{"compound": "Mg14NiAlO16", "space_group": "Pmmm, #47", "method": "r2SCAN+U", "electrons per atom (filled shells, Ni 3d)": 8.9, "band centre from the valence band top (filled shells, Ni 3d) [eV]": -1.59, "electrons per atom (filled shells, Al 3p)": 0.7, "band centre from the valence band top (filled shells, Al 3p) [eV]": -7.41, "electrons per atom (filled shells, O 2p)": 5.5, "band centre from the valence band top (filled shells, O 2p) [eV]": -5.63}
{"compound": "CaMnTeO6", "space_group": "P-31c, #163", "method": "r2SCAN+U", "electrons per atom (filled shells, O 2p)": 5.0, "band centre from the valence band top (filled shells, O 2p) [eV]": -2.21}
{"compound": "K4Zn2GeSi", "space_group": "Amm2, #38", "method": "r2SCAN", "electrons per atom (filled shells, Ge 4p)": 4.1, "band centre from the valence band top (filled shells, Ge 4p) [eV]": -1.33, "electrons per atom (filled shells, Si 3p)": 4.1, "band centre from the valence band top (filled shells, Si 3p) [eV]": -1.37}
{"compound": "CaAu6Sn", "space_group": "P-1, #2", "method": "r2SCAN", "electrons per atom (filled shells, Au 5d)": 9.8, "band centre from the Fermi level (filled shells, Au 5d) [eV]": -4.39, "electrons per atom (filled shells, Sn 5s)": 1.7, "band centre from the Fermi level (filled shells, Sn 5s) [eV]": -7.24, "electrons per atom (filled shells, Sn 5p)": 2.8, "band centre from the Fermi level (filled shells, Sn 5p) [eV]": -3.84}
{"compound": "BiFe2InO6", "space_group": "R3", "method": "r2SCAN+U", "electrons per atom (filled shells, Bi 6s)": 1.8, "band centre from the valence band top (filled shells, Bi 6s) [eV]": -8.42, "electrons per atom (filled shells, Bi 6p)": 1.3, "band centre from the valence band top (filled shells, Bi 6p) [eV]": -4.12, "electrons per atom (filled shells, Fe 3d)": 5.7, "band centre from the valence band top (filled shells, Fe 3d) [eV]": -5.97}
{"compound": "Ca8PdPt2", "space_group": "Cm", "method": "r2SCAN", "electrons per atom (filled shells, Pd 4d)": 9.7, "band centre from the Fermi level (filled shells, Pd 4d) [eV]": -2.85, "electrons per atom (filled shells, Pt 5d)": 9.5, "band centre from the Fermi level (filled shells, Pt 5d) [eV]": -3.15}
{"compound": "LiRa2IO6", "space_group": "Fm-3m, #225", "method": "r2SCAN", "electrons per atom (filled shells, I 5p)": 1.4, "band centre from the valence band top (filled shells, I 5p) [eV]": -5.57, "electrons per atom (filled shells, O 2p)": 5.2, "band centre from the valence band top (filled shells, O 2p) [eV]": -1.81}
{"compound": "C7H7BN2O", "space_group": "P21/c, #14", "method": "r2SCAN+rVV10", "electrons per atom (filled shells, O 2p)": 4.9, "band centre from the valence band top (filled shells, O 2p) [eV]": -4.61, "electrons per atom (filled shells, N 2p)": 3.5, "band centre from the valence band top (filled shells, N 2p) [eV]": -5.10}
{"compound": "Sr2Pd3CuSi2", "space_group": "P3m1, #156", "method": "r2SCAN", "electrons per atom (filled shells, Pd 4d)": 9.4, "band centre from the Fermi level (filled shells, Pd 4d) [eV]": -3.52, "electrons per atom (filled shells, Cu 3d)": 9.8, "band centre from the Fermi level (filled shells, Cu 3d) [eV]": -3.23, "electrons per atom (filled shells, Si 3p)": 3.3, "band centre from the Fermi level (filled shells, Si 3p) [eV]": -3.15}
{"compound": "CaPtBr5", "space_group": "C2/c, #15", "method": "r2SCAN+rVV10", "electrons per atom (filled shells, Pt 5d)": 8.5, "band centre from the Fermi level (filled shells, Pt 5d) [eV]": -3.46, "electrons per atom (filled shells, Br 4p)": 5.4, "band centre from the Fermi level (filled shells, Br 4p) [eV]": -3.01}
{"compound": "Ga2(HPO3)3", "space_group": "P63/m, #176", "method": "r2SCAN", "electrons per atom (filled shells, P 3p)": 1.5, "band centre from the valence band top (filled shells, P 3p) [eV]": -4.90, "electrons per atom (filled shells, O 2p)": 5.0, "band centre from the valence band top (filled shells, O 2p) [eV]": -2.39}
{"compound": "C10H7ClN4", "space_group": "P-1", "method": "r2SCAN+rVV10", "electrons per atom (filled shells, C 2p)": 2.7, "band centre from the valence band top (filled shells, C 2p) [eV]": -4.83, "electrons per atom (filled shells, H 1s)": 0.7, "band centre from the valence band top (filled shells, H 1s) [eV]": -5.30, "electrons per atom (filled shells, N 2p)": 3.0, "band centre from the valence band top (filled shells, N 2p) [eV]": -5.02}
{"compound": "Sr2MgRh4Ge3", "space_group": "P-4m2, #115", "method": "r2SCAN", "electrons per atom (filled shells, Rh 4d)": 8.6, "band centre from the Fermi level (filled shells, Rh 4d) [eV]": -2.56, "electrons per atom (filled shells, Ge 4s)": 1.5, "band centre from the Fermi level (filled shells, Ge 4s) [eV]": -9.17, "electrons per atom (filled shells, Ge 4p)": 3.0, "band centre from the Fermi level (filled shells, Ge 4p) [eV]": -3.41}
{"compound": "NaLiMnO3", "space_group": "C2/m, #12", "method": "r2SCAN+U", "electrons per atom (filled shells, Mn 3d)": 4.8, "band centre from the valence band top (filled shells, Mn 3d) [eV]": -3.40, "electrons per atom (filled shells, O 2p)": 5.1, "band centre from the valence band top (filled shells, O 2p) [eV]": -2.13}
{"compound": "Ho11In6Ge4", "space_group": "I4/mmm, #139", "method": "r2SCAN", "electrons per atom (filled shells, Ho 5d)": 2.0, "band centre from the Fermi level (filled shells, Ho 5d) [eV]": -1.83, "electrons per atom (filled shells, In 5s)": 1.1, "band centre from the Fermi level (filled shells, In 5s) [eV]": -5.57, "electrons per atom (filled shells, In 5p)": 2.4, "band centre from the Fermi level (filled shells, In 5p) [eV]": -1.99}
{"compound": "C18H15Cl3CoN2", "space_group": "P-1, #2", "method": "r2SCAN+rVV10", "electrons per atom (filled shells, N 2p)": 3.3, "band centre from the valence band top (filled shells, N 2p) [eV]": -6.38, "electrons per atom (filled shells, H 1s)": 0.6, "band centre from the valence band top (filled shells, H 1s) [eV]": -6.59, "electrons per atom (filled shells, Co 3d)": 7.3, "band centre from the valence band top (filled shells, Co 3d) [eV]": -2.04}